First-principles data

When Ca4Mg3H14 in P-62m, no. 189 is calculated with DFT-r2SCAN, the largest shear thickness coupling k2 is 7.3 %, the largest clamped film e31f is 0.74 C/m² and the largest harvesting figure is 4.2 GPa.
When PbCd2O4 in Pbam, no. 55 is calculated with DFT-r2SCAN, the electrons per atom (filled shells, O 2p) is 5.1 and the band centre from the valence band top (filled shells, O 2p) is -1.97 eV.
We ran r²SCAN+rVV10 on Sr2MnHfSe5 in Cmc21 and found that its isochoric specific heat at 298 K is 0.269 J/(g K).
We ran Stillinger-Weber (force field) on Hg3Zn2Se5 in R3m, no. 160 and found that its elastic constant C44 is 17.63 GPa, its Poisson's ratio (Hill average) is 0.332, its longitudinal speed of sound in a polycrystal is 3.463 km/s, its transverse speed of sound in a polycrystal is 1.738 km/s and its elastic Debye temperature is 196.4 K.